{"formula": "Ca6AlN5", "sg": "P63/mcm", "xc": "r2SCAN+SOC", "remark": "The undoped crystal's own electrons and holes change the coefficient by 10 μV/K or more up to 10¹⁹ per cm³ at 900 K, and the second set's often at heavier doping and lower temperature too. Those values, of which some even have their sign reversed, hang on the gap, and on giving electrons and holes the same relaxation time. r2SCAN usually makes a gap too narrow", "undoped Seebeck coefficient (a, 600 K) [μV/K]": -573, "undoped Seebeck coefficient (a, 900 K) [μV/K]": -434, "undoped Seebeck coefficient (c, 600 K) [μV/K]": -775, "undoped Seebeck coefficient (c, 900 K) [μV/K]": -545}
{"formula": "molybdenum trioxide", "sg": "Pna2_1", "case": "evaluated at temperature T = 600 K", "xc": "r2SCAN meta-GGA", "median speed (heat carriers along the best direction) [km/s]": 3.0, "median lifetime (heat carriers along the best direction) [ps]": 0.57}
{"formula": "CoPb2PoO6", "sg": "P-1", "xc": "r2SCAN+U", "electron effective mass [electron masses]": 1.40}
{"formula": "GaAu2Y3", "sg": "P4/mmm", "xc": "r2SCAN meta-GGA", "plasma frequency [eV]": 4.22, "rms Fermi velocity [×10⁵ m/s]": 5.44, "resistivity times mean free path [×10⁻¹⁶ Ω m²]": 16.1, "lowest plasma frequency [eV]": 3.86, "highest plasma frequency [eV]": 4.38, "resistivity times mean free path along best axis [×10⁻¹⁶ Ω m²]": 15.2}